Computed values

Cd1 Hg3 Se1 Te3 (Amm2, no. 38) by DFT-LDA => lowest optical-branch frequency at the BZ center (negative for an imaginary mode) 16.95 cm-1
MgCdS2 (P-4m2) by DFT (PBEsol) => lowest optical-branch frequency at the BZ center (negative for an imaginary mode) 49.45 cm-1, ε∞ (isotropic average) 5.083, isotropically averaged refractive index n(λ → ∞) 2.255, birefringence Δn (ne − no) -0.025